Crystal, Space group, Method, Remark, Result
AsBeNa, F-43m, HSEsol, -, magnetic moment 0.00 μB/formula unit
CHf₄NV₂, P-3m1, HSE06, another spin order may be lower, total spin moment per formula unit 4.10 μB
Al₂Ti₃Zn₂, Immm, r2SCAN, -, total spin moment per formula unit 0.00 μB
F₇Fe₂NaRb₂, I4/mmm, PBE+U, -, net moment per formula unit 0.00 μB
calcium diantimonide, P2₁/m, r²SCAN+rVV10, -, magnetic moment 0.00 μB/formula unit
Co₂Lu₃Zn, P4/mmm, WC, another spin order may be lower, net magnetic moment 0.55 μB per formula unit
Fe₂RuS₆, P-3, r²SCAN+rVV10, -, net moment per formula unit 0.00 μB
antifluorite dirubidium selenide, Fm-3m, r²SCAN+rVV10, -, magnetic moment 0.00 μB/formula unit
rock-salt vanadium(II) oxide, -, revPBE, in its own antiferromagnetic order, net magnetic moment 0.00 μB/formula unit
RbLiO2, Cmme, r2SCAN, -, magnetic moment per formula unit 0.00 μB
Co₃Ni₂Pd, P-6m2, r²SCAN+rVV10, another spin order may be lower, total magnetic moment 7.48 μB per formula unit
Gd2O2Se, P-3m1, PBE, other calculations of this phase find no net moment, total magnetic moment per formula unit 14.0 μB